Simulation summary

With DFT-r2SCAN, we obtain for Ce$_2$LiO$_2$S$_2$ (space group C2/m, no. 12) a conventional cell volume of 240.2 Å³, a number of atoms in the cell of 14 and a volume per atom of 17.16 Å³.

Calculations on AgAuB2S4 (space group I-4, #82) with DFT-HSE06 yield a cell volume V (16 atoms) of 255.6 Å³ and a volume per atom of 15.97 Å³.

With DFT-PBEsol, we obtain for Zr$_3$C (space group R$\bar{3}$m, no. 166) a cell volume V (hexagonal axes, Z = 3) of 217.9 Å³.

Calculations on CrIn$_2$CoO$_6$ (space group P2$_1$/c, no. 14) with r2SCAN+U yield a unit cell volume (20 atoms) of 203.8 Å³.

Calculations on Ni$_4$V$_3$ (space group I4/mmm, no. 139) with DFT-r2SCAN yield a unit cell volume of 159.6 Å³ and a number of formula units Z of 2.

Calculations on Ga$_4$NSb$_3$ (space group Amm2, no. 38) with DFT-PBE yield a unit cell volume (16 atoms) of 397.7 Å³.

Calculations on AlKS$_2$ (space group C2/c, no. 15) with DFT-r2SCAN yield a volume of the unit cell (16 atoms) of 427.7 Å³.

With DFT (LDA), we obtain for PbMgSSe (space group P3m1, no. 156) a unit cell volume (Z = 1) of 119.7 Å³.

Calculations on RbF (space group F$\bar{4}$3m, no. 216) with DFT-r2SCAN yield a cell volume V of 239.3 Å³ and a number of formula units Z of 4.

With r2SCAN+rVV10, we obtain for CdSiAs2 (space group P-4m2) a unit cell volume (Z = 1) of 94.96 Å³ and a volume per atom of 23.74 Å³.

Calculations on C4H5CdClN2O3 (space group P2_1/c, #14) with r2SCAN+rVV10 yield a cell volume V of 704.0 Å³, a number of formula units Z of 4 and a volume per atom of 11.00 Å³.

Calculations on SnFeV$_6$ (space group Pm$\bar{3}$, no. 200) with DFT-r2SCAN yield a cell volume V of 111.2 Å³, a number of atoms in the cell of 8 and a volume per atom of 13.90 Å³.

Calculations on CuTlO$_2$ (space group R$\bar{3}$m, no. 166) with DFT-r2SCAN yield a volume of the unit cell (hexagonal axes, 12 atoms) of 183.2 Å³ and a volume per atom of 15.27 Å³.

Calculations on BiKO$_3$ (space group P$\bar{3}$c1, no. 165) with DFT-HSE06 yield a conventional cell volume of 686.0 Å³ and a number of atoms in the cell of 40.

Calculations on Hf4AuC2P (space group P-6m2) with OFR2 yield a conventional cell volume (8 atoms) of 124.0 Å³.

Calculations on MoW (space group Cmmm, no. 65) with DFT-PBE yield a unit-cell volume of 63.98 Å³ and a number of formula units Z of 2.

With r2SCAN+rVV10, we obtain for NaAs (space group P21/c) a unit cell volume (16 atoms) of 368.0 Å³.

With r2SCAN+rVV10, we obtain for MnPd3Pt2 (space group C2) (remark: not the ground state) a unit cell volume (Z = 2) of 177.5 Å³.

With DFT-PBEsol, we obtain for Ni$_9$FeZr$_2$ (space group P4/mmm, no. 123) a unit cell volume of 143.6 Å³ and a number of formula units Z of 1.

With DFT-r2SCAN, we obtain for CsHf2(PO4)3 (space group R-3c) a conventional cell volume (hexagonal axes, Z = 6) of 1589 Å³.

With DFT-PBEsol, we obtain for Cs$_3$PS$_3$ (space group R3m, no. 160) a volume of the unit cell (hexagonal axes, 21 atoms) of 687.1 Å³.

With DFT (LDA), we obtain for TiZrHf$_2$O$_8$ (space group Imm2, no. 44) a unit cell volume (24 atoms) of 280.7 Å³.

With PBE+U, we obtain for Sr2RhMnO6 (space group P-3m1) a volume of the unit cell (30 atoms) of 373.8 Å³ and a volume per atom of 12.46 Å³.

With r2SCAN+rVV10, we obtain for IrSbP (space group P21/c) a unit cell volume of 222.2 Å³ and a number of atoms in the cell of 12.